DFT results

According to r2SCAN+U, Y3MnO6 (space group Cmc21) has an incompressibility of 149 GPa.

At the DFT-r2SCAN level, SrCaSiO₄ (space group P2₁/m) shows an incompressibility of 75 GPa.

At the r2SCAN+U level, BiCr3(BO3)4 (space group R32) shows an incompressibility of 189 GPa.

According to DFT-HSE06, YPtSn (space group P6₃mc) has an incompressibility of 106 GPa.

At the DFT (LDA) level, Mg2HgSn (space group Fm-3m) shows an incompressibility of 54 GPa.

According to DFT-r2SCAN, Ti₅Ge₃C (space group P6₃/mcm) has an incompressibility of 151 GPa.

At the DFT-r2SCAN level, MoCoSi (space group Pnma) shows an incompressibility of 250 GPa.

According to DFT-r2SCAN, Y₃O (space group P6₃22) has an incompressibility of 69 GPa.

According to DFT-r2SCAN, SrMnTa₂N₄ (space group Cmcm) has an incompressibility of 205 GPa.

At the DFT-r2SCAN level, HfTi2NiPd3As4 (space group Pm) shows an incompressibility of 140 GPa.

At the SevenNet-0 (machine-learned potential) level, Zr₃CrAl₂C₂ (space group P3m1) shows an incompressibility of 125 GPa.

According to DFT-r2SCAN, Nd₂Ni₂In (space group P4/mbm) has an incompressibility of 77 GPa.

At the DFT-r2SCAN level, KUO₂(NO₃)₃ (space group C2/c) shows an incompressibility of 14 GPa.

At the DFT-r2SCAN level, LiCuCdGeS4 (space group Pna21) shows an incompressibility of 55 GPa.

At the r2SCAN+rVV10 level, Li4Ba3Si8 (space group C2/m) shows an incompressibility of 45 GPa.

According to r2SCAN+rVV10, Mg3TeSe2 (space group Cmcm) has an incompressibility of 61 GPa.

According to DFT-HSE06, TiPdSi (space group P-6m2) has an incompressibility of 179 GPa.

According to r2SCAN+rVV10, KOsOBr4 (space group C2/m) has an incompressibility of 30 GPa.

According to r2SCAN+U, AgMnAs₂O₇ (space group P2₁/c) has an incompressibility of 73 GPa.

At the r2SCAN+rVV10 level, GdRhTe (space group F4̄3m) shows an incompressibility of 108 GPa.

At the DFT-PBEsol level, CuAuSn (space group I4/mmm) shows an incompressibility of 110 GPa.

According to PET-OMat-S (machine-learned potential), InAl2AsSb2 (space group Cm) has an incompressibility of 49 GPa.

According to MACE-MPA-0 (machine-learned potential), TiAu₃In₂ (space group P4/mmm) has an incompressibility of 79 GPa.

According to r2SCAN+rVV10, Fr3KPt2BiSb3 (space group Pmn21) has an incompressibility of 18 GPa.

According to DFT-r2SCAN, YTaRu₄Sn₂ (space group I4₁/amd) has an incompressibility of 200 GPa.

According to r2SCAN+U, stoiberite (Cu₅V₂O₁₀) has an incompressibility of 53 GPa.

According to DFT-r2SCAN, La₂Pd₄ZnGe₃ (space group P4̄m2) has an incompressibility of 115 GPa.

According to DFT-r2SCAN, Cu₂Si₂AsP₃ (space group C2) has an incompressibility of 95 GPa.

According to PET-MAD-S 1.6 (machine-learned potential), TaMo2Pt (space group Ama2) has an incompressibility of 207 GPa.

According to DFT-r2SCAN, YRh₃Ge₂ (space group Imma) has an incompressibility of 168 GPa.

At the DFT-r2SCAN level, BaRhNbO6 (space group C2) shows an incompressibility of 78 GPa.

According to DFT-r2SCAN, ordered Mg₀.₅Zn₀.₅S (space group P4̄m2) has an incompressibility of 68 GPa.